Computed values

| Compound | Space group | Functional | Result |
|---|---|---|---|
| monoclinic Cu1 N4 Ti8 | #12 | r2SCAN meta-GGA | unscreened free-carrier plasma energy ħω_p 2.39 eV; smallest principal value of unscreened ħω_p 1.64 eV; energy of the lowest plasmon mode 14.53 eV; solar-weighted absorptance of an optically thick sample 46 %; visible transmittance T_vis at a film thickness of 10 nm 26 %; width of the energy range where the principal components of Re ε differ in sign 0.00 eV |
| SrZn2Al | Pnma | r2SCAN meta-GGA | unscreened free-carrier plasma energy ħω_p 4.09 eV; smallest principal value of unscreened ħω_p 3.11 eV; energy of the lowest plasmon mode 11.08 eV; plasmonic figure of merit −ε′/ε″ at 633 nm 0.09; solar-weighted absorptance of an optically thick sample 40 %; visible transmittance T_vis at a film thickness of 10 nm 22 % |